We ran r2SCAN meta-GGA on Ti3CoZn2 in #123 and found that its energy above hull is 30 meV/atom, its cohesive energy is 3.90 eV/atom, its states at Fermi level is 0.50 per eV per atom, its unenhanced Sommerfeld coefficient is 7.02 mJ/(mol K²) and its density is 6.25 g/cm³.